- SiBiTe3 in P-31m: TASK hole conductivity effective mass (directional harmonic mean) 0.619 m0
- CaMnCoC2 in I-4m2: r²SCAN (remark: metallic, and in good metals electrons carry most of the heat) K/μ 1.89, longitudinal acoustic velocity 6.42 km/s, transverse sound velocity 3.58 km/s, average acoustic velocity 3.98 km/s, Debye characteristic temperature 519 K, minimum lattice thermal conductivity κ_min 1.4 W m⁻¹ K⁻¹
- film of cubic Pt (111) on trigonal BaMg2P2 (0001): r2SCAN+rVV10 smallest cross-interface atomic separation 2.43 angstrom, interface dipole (ID) 2.79 eV
- ThMg3Rh4 in R-3m: r²SCAN wavelength at the reflectance minimum 700 nm, R_min at the reflectivity dip 53 %
- ZrPt2Zn in Fm-3m: r²SCAN volume per atom 16.6 Å³ per atom
- 2H-SnS2, S self-interstitial (S_i), at the chemical potential limit most favorable to the defect: r2SCAN+rVV10 with HSE06 band edges (remark: further charges may be stable) formation energy at the VBM for charge state +4 -2.59 eV, formation energy at the VBM for charge state +3 -1.75 eV, formation energy at the VBM for charge state +2 -0.94 eV, formation energy at the VBM for charge state +1 0.40 eV, formation energy at the VBM for charge state 0 1.30 eV
- rutile NbO2 in P42/mnm, at 2.5 GPa: r²SCAN near-Fermi-level density of states (DOS, window half-width ≈ 0.2 eV) 0.462 states/eV per atom
- Ni5Se8 in F-43m: r²SCAN bulk elastic modulus 72 GPa
- RuO(PO4) in C2/c, at 300 K: r²SCAN κ_lat 10 W m⁻¹ K⁻¹, κ_lat without phonon-isotope scattering 10 W m⁻¹ K⁻¹, polycrystalline lattice thermal conductivity (100 nm grain size) 6.9 W m⁻¹ K⁻¹, thermal diffusivity due to phonons 4.5 mm²/s, CV 2.33 MJ/(m³ K), anharmonic phonon linewidth as a percentage of phonon frequency (weighted by heat capacity) 1.6
- BiVSbO6 in C2/c, (110) surface plane, outermost layer VSb, subsurface 4 O and, on the other side, outermost layer Bi2O4, subsurface VSb: r2SCAN+U average surface energy 0.75 J/m^2, directionally averaged mean tensile surface stress f 0.2 N/m
- Y2ScN3 in P-3m1: derived from AMSET without the carriers' screening of phonons (r2SCAN's bands fitted to HSE06's, with spin-orbit coupling), and from the phonons' Boltzmann equation (r2SCAN) maximum figure of merit zT under electron doping at 300 K based on the computed lattice thermal conductivity 0.052
- PbFeO(BO3) in Pnma: r2SCAN+U square root of the a-axis mean-square displacement of B at 298 K 0.092 angstrom, RMS atomic displacement (B, b axis, 298 K) 0.072 angstrom, u_rms of B along c at 298 K 0.085 angstrom, square root of the a-axis mean-square displacement of O at 298 K 0.111 angstrom, RMS atomic displacement (O, b axis, 298 K) 0.075 angstrom, u_rms of O along c at 298 K 0.095 angstrom